First-principles data

SrY2Te4 in P2/m was studied in r2SCAN+rVV10 and r2SCAN, where its dimensionless Fröhlich coupling strength for electrons equals 1.23, its polaron binding energy for electrons equals 28 meV, its polaron mass for electrons equals 0.51 m₀, its hole Fröhlich parameter α<sub>h</sub> equals 1.23, its hole polaron stabilization energy equals 27 meV and its hole-polaron mass m<sub>pol</sub> equals 0.50 m₀.
Within r2SCAN+rVV10 and r2SCAN, rhombohedral ZnIn2S4 in R3m is found to have a dimensionless Fröhlich coupling strength for electrons of 0.538, a polaron binding energy for electrons of 18 meV and a polaron mass for electrons of 0.18 m₀.
Within r2SCAN, tetragonal Ag<sub>2</sub>Bi<sub>2</sub>O<sub>2</sub>SeS in P4mm is found to have a dimensionless Fröhlich coupling strength for electrons of 1.11, a polaron binding energy for electrons of 31 meV, a polaron mass for electrons of 0.29 m₀, a hole Fröhlich parameter α<sub>h</sub> of 1.82, a hole polaron stabilization energy of 52 meV and a hole-polaron mass m<sub>pol</sub> of 0.81 m₀.
Within r2SCAN, trigonal YGaTeO<sub>6</sub> in P-31c is found to have a dimensionless Fröhlich coupling strength for electrons of 1.98, a polaron binding energy for electrons of 138 meV, a polaron mass for electrons of 0.72 m₀ and an effective LO phonon energy ħω_LO of 68 meV.